Computed values

[r²SCAN+rVV10] CsMgPt5Bi2 in Amm2: unit-cell volume (Z = 2) = 426.6 Å³
[GFN1-xTB (tight binding)] InGa4As5 in Imm2: unit-cell volume (20 atoms) = 483.7 Å³, volume per atom = 24.18 Å³
[HSE06] Na3Ba2NbP4 in No. 36: conventional cell volume (Z = 4) = 1138 Å³
[r²SCAN+rVV10] Ag2TeSe in No. 8: unit cell volume (8 atoms) = 207.8 Å³, volume per atom = 25.97 Å³
[PBEsol] Mg3GaSn4 in Pmmm: unit cell volume (8 atoms) = 183.6 Å³
[HSE06] HfMoSb4 in Cm: unit cell volume (Z = 2) = 271.9 Å³
[r²SCAN] CaDy3Mn4Si4 in P4mm: conventional cell volume (12 atoms) = 233.4 Å³, volume per atom = 19.45 Å³
[PET-OMat-S (machine-learned potential)] PdPt5Ge3 in No. 38: volume of the conventional unit cell = 285.5 Å³, number of formula units Z = 2
[PBEsol] NbCu4 in No. 87: unit cell volume (10 atoms) = 126.5 Å³, volume per atom = 12.65 Å³
[PBEsol] SrSnP in No. 129: unit cell volume = 166.0 Å³, number of atoms in the cell = 6, volume per atom = 27.66 Å³
[PET-OMat-S (machine-learned potential)] marcasite-type FeP2 in Pnnm: cell volume = 76.08 Å³, number of formula units Z = 2
[r²SCAN] Nd5Co19B6 in No. 191: unit cell volume (Z = 1) = 373.8 Å³, volume per atom = 12.46 Å³
[r²SCAN+rVV10] C17H14Cl2O3 in P-1: volume of the unit cell = 713.5 Å³, number of atoms in the cell = 72
[PET-MAD-S 1.6 (machine-learned potential)] Al9In3N2 in No. 164: volume of the conventional unit cell = 242.0 Å³, number of formula units Z = 1
[r²SCAN] VIrAl2 in No. 123: unit cell volume (Z = 1) = 55.67 Å³
[PET-OMat-S (machine-learned potential)] GaGe in F-43m: volume of the unit cell = 197.1 Å³, number of formula units Z = 4
[PBEsol] Ca2N2S in No. 15: volume of the conventional unit cell (20 atoms) = 337.9 Å³
[r²SCAN+rVV10] HgNiSe2 in No. 166: unit cell volume (hexagonal axes, 72 atoms) = 1416 Å³
[r²SCAN+rVV10] BeSe2O5 in No. 15: volume of the conventional unit cell = 462.1 Å³, number of formula units Z = 4
[PBE] Sr2TiSnO6 in No. 123: unit cell volume = 130.5 Å³, number of formula units Z = 1
[r²SCAN] Hf2ZrPt in P4/mmm: volume of the unit cell (4 atoms) = 80.65 Å³
[r²SCAN+rVV10] C12H11BrN2O in No. 2: volume of the unit cell = 545.9 Å³, number of formula units Z = 2
[r²SCAN] Mg2Hg2SSe3 in No. 156: unit-cell volume = 216.1 Å³, number of formula units Z = 1, volume per atom = 27.01 Å³
[SevenNet-0 (machine-learned potential)] AgCuZnGeTe4 in No. 82: unit cell volume (16 atoms) = 475.7 Å³
[LDA] Rb in No. 141: cell volume (4 atoms) = 326.9 Å³
[PBEsol] Ti2Rh3 in No. 71: conventional cell volume (Z = 2) = 143.9 Å³
[r²SCANh] corundum-type Co4Nb2O9: unit-cell volume (30 atoms) = 323.1 Å³
[r²SCAN] CaMgS2 in No. 59: unit cell volume = 172.2 Å³, number of atoms in the cell = 8, volume per atom = 21.52 Å³
[HSE06] Heusler MnNi2Al (remark: doubtful): volume of the conventional unit cell (Z = 4) = 200.1 Å³
[r²SCAN+rVV10] GeBiSbSe4 in R3m: volume of the conventional unit cell (hexagonal axes) = 558.6 Å³, number of atoms in the cell = 21
[rVV10] Sn3GeSSe7 in No. 8: volume of the unit cell = 617.7 Å³, number of formula units Z = 2
[PBEsol] TiMo2RuN4 in No. 164: unit-cell volume = 77.41 Å³, number of atoms in the cell = 8, volume per atom = 9.676 Å³